Simulation summary

At the r2SCAN+rVV10 with HSE06 band edges level, a native Se interstitial in bulk Janus 3R-MoSSe (in the growth that favours it most) shows a formation energy with Fermi level at valence band top (charge +2) of 4.28 eV, a formation energy with Fermi level at valence band top (charge +1) of 3.88 eV and a formation energy with Fermi level at valence band top (charge -2) of 7.09 eV.
At the r2SCAN+rVV10 level, Cd2SeS (space group I-42d) shows a bulk modulus of 58 GPa.
According to r²SCAN, Ca3OSi (space group No. 62) has a rms displacement along one axis at 298 K (Ca) of 0.110 Å, a rms displacement along one axis at 298 K (Si) of 0.095 Å and a rms displacement along one axis at 298 K (O) of 0.080 Å.
According to HSE, interstitial Pd in PdSe2O5 (space group C2/c) (remark: further charges may be stable) has a transition level above valence band (+1/0) of 1.54 eV and a transition level below conduction band (+1/0) of 1.32 eV.
At the r²SCAN level, CMnMo3 (space group No. 129) shows an energy of formation of 0.04 eV/atom.
According to GGA-PBEsol, a neutral vacant Hf site (site 3 of 3) in C8Hf3NbTa4 (space group No. 8) (48-atom cell, from the pure elements) has a defect formation energy of 6.64 eV.
According to r²SCAN, In4La2Sc3 (space group No. 14) has a plasma frequency of 1.34 eV, a rms Fermi velocity of 1.86 ×10⁵ m/s, a resistivity times mean free path of 55.1 ×10⁻¹⁶ Ω m², a lowest plasma frequency of 1.01 eV, a highest plasma frequency of 1.61 eV and a resistivity times mean free path along best axis of 42.3 ×10⁻¹⁶ Ω m².
According to rev-vdW-DF2, MnPd5As (space group P4/mmm) (spins up-up-down) has a net moment of 0.20 μB/atom.
At the r²SCAN level, Cs2S3Si (space group No. 12) shows a shear modulus of 7 GPa and a Young's modulus of 19 GPa.
At the HSE06 + SOC level, electrons in HgIn2S4 (space group Fd-3m) shows a highest power factor over relaxation time (300 K) of 1.3 ×10¹⁰ W/(m K² s), a highest power factor over relaxation time (600 K) of 3.5 ×10¹⁰ W/(m K² s) and a highest power factor over relaxation time (900 K) of 6.3 ×10¹⁰ W/(m K² s).
At the r²SCAN level, BiCa2InN (space group No. 123) shows a volume of 22.8 Å³/atom.
According to r2SCAN shifted to the HSE06 gap, Na3VS4 (space group P-421c) has a refractive index at long wavelengths of 2.30, an electronic permittivity of 5.30, a refractive index at 589 nm of 2.61, a birefringence at long wavelengths of 0.018, a birefringence at 589 nm of 0.055 and an onset of direct absorption at 1 per μm of 2.55 eV.
At the r²SCAN level, Ta4ZnGeC2 (space group P-6m2) shows a shear modulus of 96.5 GPa, a Young's modulus of 250 GPa, a Poisson ratio of 0.29, a density of 13 g/cm³, a hydrostatic bulk modulus of 201 GPa and a universal anisotropy index of 0.82.
According to r2SCAN+rVV10, ordered Sr0.5Ca0.5GeSe2 (space group No. 10) (+1.2% biaxial strain in the (001) plane) has a volume of 25.7 Å³/atom.
At the AM05 level, Ga2MnNiRh2Ti2 (space group No. 115) shows a density of states within about 0.2 eV of the Fermi level of 0.429 states/eV per atom.
At the r2SCAN+D4 level, Cl4F2SrZn2 (space group No. 12) (remark: doubtful: the cell and its end members may not have kept one structure) shows an energy of mixing from SrZn2F6 and SrZn2Cl6 in the C2/m structure of 29.38 meV/atom.